Calculated properties

Compound  Space group  Functional  Result
Tc2MnCsO8  C2/m  r2SCAN  unit cell volume 451.4 Å³; number of formula units Z 2; volume per atom 18.81 Å³
rock-salt indium monoantimonide  Fm-3m  PBEsol  unit cell volume 220.2 Å³; number of atoms in the cell 8
ordered Ge0.25Si0.75  R3m  PBEsol  unit cell volume (hexagonal axes) 247.4 Å³; number of atoms in the cell 12
TaI3Br2  P6_3/mmc  optB86b-vdW  unit cell volume 515.5 Å³; number of formula units Z 2; volume per atom 42.96 Å³
Ag5Se2Cl  C2/m  HSE06  unit cell volume (Z = 2) 363.2 Å³; volume per atom 22.70 Å³
HgNiBa2  R3m  PBEsol  unit cell volume (hexagonal axes) 440.3 Å³; number of formula units Z 3
CuFeO3H2F  P2_1  r2SCAN+rVV10  unit cell volume (Z = 2) 138.2 Å³
Y2In2GaN5  R-3m  HISS  unit cell volume (hexagonal axes, Z = 3) 372.6 Å³
Ni2Te4Br  R-3m  r2SCAN+rVV10  unit cell volume (hexagonal axes, 21 atoms) 493.5 Å³; volume per atom 23.50 Å³
Zn2CdMgSe4  P3m1  PBEsol  unit cell volume 394.9 Å³; number of formula units Z 2
Y2Cr3O12  Fddd  r2SCAN+U  unit cell volume 1892 Å³; number of atoms in the cell 136; volume per atom 13.91 Å³
InAlO3  R3c  PET-OMAD-S (machine-learned potential)  unit cell volume (hexagonal axes, Z = 6) 306.5 Å³
Pt2ZrS5Se  Cm  SCAN+rVV10  unit cell volume (Z = 2) 387.5 Å³
SnLiNaTe2  P4/nmm  HSEsol  unit cell volume (Z = 2) 272.6 Å³
NbLu3O7  Cmcm  r2SCAN+D3(BJ)-ATM  unit cell volume (Z = 4) 545.6 Å³; volume per atom 12.40 Å³
NiScSe  P-1  r2SCAN+rVV10  unit cell volume (Z = 24) 1303 Å³; volume per atom 18.10 Å³